| Compound | Space group | Functional | Formation energy with respect to competing phases [meV per atom] |
|---|---|---|---|
| PbF2 (lead fluoride) | P6_3mc | r²SCAN | 50 |